We ran r²SCAN on tetragonal Sc2HfZr4Ti [P4/mmm, #123] and found that its distance to the convex hull is 109 meV atom⁻¹, its cohesive energy per atom is 5.14 eV atom⁻¹, its N(EF) is 1.33 per eV per atom, its bare Sommerfeld coefficient is 25.12 mJ/(mol K²), its calculated density is 6.23 g/cc and its ΔEf with SOC is 0.090 eV atom⁻¹.

When cubic Fe3Ge [Pm-3m, #221] (-1% [001] uniaxial strain) is calculated with PBEsol+DMFT, the linear specific heat coefficient γ is 105.16 mJ/(mol K²).

When Fe5Pt3 [Cmmm] is calculated with r²SCAN, the distance to the convex hull is 32 meV atom⁻¹, the cohesive energy per atom is 5.29 eV atom⁻¹, the N(EF) is 0.55 per eV per atom, the bare Sommerfeld coefficient is 10.40 mJ/(mol K²), the calculated density is 13.22 g/cc and the ΔEf with SOC is -0.234 eV atom⁻¹.

When a-TaSiZrYOx (Ta:Si:Zr:Y = 38:30:22:10) is calculated with r2SCAN+rVV10 (remark: a learned potential made the glass), the vibrational entropy at 300 K is 2.21 k_B per atom and the ZPE is 79.6 meV atom⁻¹.